DFT results

| Compound | Symmetry | Method | Remark | Result |
|---|---|---|---|---|
| Rb6PtTe2 | No. 71 | r2SCAN+rVV10 | - | total spin moment 0.00 μB per formula unit |
| Ba2LaRuO6 | No. 2 | AM05 | not the ground state | net moment per formula unit 3.0 μB |
| FePd | No. 166 | DFT (PBEsol) | - | net magnetisation per formula unit 3.20 μ_B |
| CaNi4Ge2 | I4/mcm | r2SCAN meta-GGA | - | magnetic moment 0.00 μB per formula unit |
| Na2CaLa2V3O13 | No. 11 | r2SCAN+U | the magnetic order is undecided | net moment per formula unit 1.00 μB |
| CuAu-type NaBi | - | r2SCAN meta-GGA | - | magnetic moment 0.00 μB/formula unit |
| Ir4Ga3Si | No. 229 | r2SCAN meta-GGA | the magnetic order is undecided | total spin moment 0.93 μB/formula unit |
| FeSeO4 | No. 63 | HSE06 hybrid DFT | - | magnetic moment 0.00 μB per formula unit |
| Fe2OF4 | P21/c | r2SCAN+U | - | total magnetization 0.00 μB per formula unit |
| KScTi2O6 | No. 148 | PBE0 | - | net magnetic moment 0.00 μB/formula unit |
| Mn2PtGe | No. 123 | HSE12 | other calculations of this phase find no net moment | total magnetic moment 8.60 μB per formula unit |
| PrPd2In | No. 225 | r2SCAN+rVV10 | 4f moments left out | magnetic moment 0.00 μB/formula unit |
| NaOH·2H2O | P-1 | r2SCAN+rVV10 | - | magnetic moment 0.00 μB per formula unit |
| Li5RhO4 | C2/m | TM | other calculations of this phase find no net moment | magnetic moment 2.0 μB/formula unit |
| Zn4MnSe4Te | No. 82 | DFT-LDA | another spin order may be lower | magnetic moment 5.0 μB/formula unit |
| BaCuSiTe3 | No. 7 | r2SCAN+rVV10 | - | total magnetization 0.00 μB per formula unit |